DFT results

When orthorhombic ErISe (Pmmn, orthorhombic) is calculated with r²SCAN+rVV10, the average volume per atom is 34 Å³ per atom.
When tetragonal CO2 (P42/mnm, tetragonal) (started as P41212) is calculated with MACE-MPA-0 (machine-learned potential) (remark: doubtful: it includes the strain energy of another functional's geometry), the energy per atom referenced to the R-3c structure is 6.80 meV atom⁻¹.
We ran r²SCAN+rVV10 on monoclinic C6H12N4O6 (P21/c, monoclinic) and found that its energy separation between the two highest valence bands is 0.00 eV.
We ran r2SCAN meta-GGA on monoclinic AsO5Sb (C2/c, monoclinic) (at 600 K) and found that its κL is 4.2 W/(m K), its isotopically pure κph is 4.2 W/(m K), its phonon thermal conductivity for a grain size of 100 nm is 3.3 W/(m K), its phononic thermal diffusivity is 1.5 mm²/s, its CV per unit volume is 2.77 MJ/(m³ K) and its mode-heat-capacity-weighted average anharmonic linewidth as a percentage of frequency is 3.6.
When monoclinic K2Te3Zr (P21/c, monoclinic) is calculated with r²SCAN+rVV10, the shear modulus μ is 6.9 GPa, the tensile modulus is 18.2 GPa, the Poisson's coefficient ν is 0.33, the density ρ is 4.29 g/cm³, the bulk modulus under hydrostatic loading is 15.7 GPa and the elastic anisotropy index Aᵁ is 4.2.
When LaFe2Si (R-3m) is calculated with r2SCAN meta-GGA, the ε2 at 0.5 eV excluding the intraband (Drude) term is 18, the ε2 at 0.75 eV excluding the intraband (Drude) term is 36, the ε2 at 1 eV excluding the intraband (Drude) term is 22, the ε2 at 1.25 eV excluding the intraband (Drude) term is 24, the ε2 at 1.5 eV excluding the intraband (Drude) term is 22 and the ε2 at 2 eV excluding the intraband (Drude) term is 22.
We ran HSE06 hybrid DFT on rhombohedral CrNTi2 (R-3m, rhombohedral) (remark: doubtful) and found that its formation energy per atom is -0.8 eV per atom.
We ran r2SCAN meta-GGA on hexagonal Ni2Si (P-62m, hexagonal) and found that its lowest optical phonon frequency at Γ (imaginary shown as negative) is 151.3 1/cm.
When monoclinic Ba3O9ScU2 (Cm, monoclinic) is calculated with r²SCAN+U, the conduction-band effective mass along b is 2.3 m₀, the effective electron mass at 14° to the a* axis is 11 m₀ and the electron mass 14° off the c-axis is 20 m₀.
We ran r²SCAN+U on a random alloy of Sr2V0.25Ru0.75O4 (I4/mmm) (remark: One of its two starts of the spins gave no result, and may have been far lower, so its energies are only upper limits) and found that its E_mix is 1.7 meV atom⁻¹, its interaction parameter Ω is 0.062 eV per shared site, its net magnetic spin moment μ_spin is 0.00 Bohr magnetons per atom, its density ρ is 5.73 g/cm³ and its relative volume of mixing ΔV_mix/V_Vegard is -0.5 %.
We ran PET-OMAD-S (machine-learned potential) on hexagonal B2Nb (+1.6% biaxial strain in the (10-10) plane, other dimensions held) and found that its total energy per atom referenced to zero strain is 8.559 meV atom⁻¹ and its mean in-plane stress σ∥ (positive = tensile) is 9.071 GPa.
When orthorhombic GeMg2Ni2 (Immm, orthorhombic) is calculated with r2SCAN meta-GGA, the spectral reflectance R(λ) at 450 nm is 46 %, the spectral reflectance R(λ) at 550 nm is 51 %, the spectral reflectance R(λ) at 633 nm is 55 % and the spectral reflectance R(λ) at 650 nm is 55 %.
We ran HSE06 with independent particles, at long wavelengths on Li2CrO4 (Pmn21) and found that its long-wavelength birefringence in the independent-particle approximation with HSE06 bands is 0.021 and its static refractive index (HSE06, independent-particle approximation) is 1.89.
We ran r2SCAN meta-GGA on hexagonal B4MgMn (P6/mmm, hexagonal) and found that its average volume per atom is 9 Å³ per atom.
We ran r2SCAN meta-GGA on YbMgNiH4 (P213) and found that its electronic dielectric constant is 11.0, its ionic part of the relative permittivity is 30.9, its refr. index is 3.32, its linear birefringence is 0.000, its normal-incidence reflectivity from ε∞ is 0.288 and its electronic polarisability is 13.2 Å³ per formula unit.
When a-B-C-N (28 at.% C and 17 at.% N, balance B, 2.530 g/cc) is calculated with r²SCAN+rVV10 (remark: a learned potential made the glass; this method failed its lab check; its conductivities tend to be low), the κAF at 600 K is 2.71 W/(m K).
When triclinic CrF6Li2Mg (P1, triclinic) is calculated with HSE06 hybrid DFT, the calculated direct band gap is 4.46 eV.
When trigonal N3Ta2W (P3, trigonal) (-1.5% biaxial strain in the (0001) plane) is calculated with PET-OMAD-S (machine-learned potential), the total energy per atom referenced to zero strain is 10.04 meV atom⁻¹ and the mean in-plane stress σ∥ (positive = tensile) is -10.08 GPa.
We ran r2SCAN meta-GGA on amorphous Ni-Au-B alloy (22 at.% Au and 17 at.% B, balance Ni) (remark: a learned potential made the glass; the alloy has partly unmixed) and found that its Kubo–Greenwood electrical resistivity at 300 K is 89.0 μΩ-cm.
When tetragonal AuLa2Pd3Sb4 (P-4m2, tetragonal) is calculated with r2SCAN meta-GGA, the density of states at the Fermi level with spin-orbit coupling is 0.33 per eV per atom.
When rhombohedral BaI6Rb2Sn (R3, rhombohedral) is calculated with r2SCAN meta-GGA (remark: doubtful), the harmonic mean of the directional hole effective masses is 1.192 m₀.
When triclinic C16H19ClO2S (P-1, triclinic) is calculated with r²SCAN+rVV10, the calculated direct band gap is 3.26 eV.
When monoclinic Ba2LaO6Ru(001) surface (C2/m, monoclinic) (a half layer of La termination above O) is calculated with r2SCAN meta-GGA, the surface energy is 1.2 J m-2.
We ran r²SCAN+rVV10 on tetragonal ClPSe2Sr4 (I4/mmm, tetragonal) and found that its average atomic basin volume of strontium from Bader analysis is 19.8 Å^3, its average atomic basin volume of phosphorus from Bader analysis is 43.0 Å^3, its average atomic basin volume of selenium from Bader analysis is 41.3 Å^3 and its average atomic basin volume of chlorine from Bader analysis is 33.6 Å^3.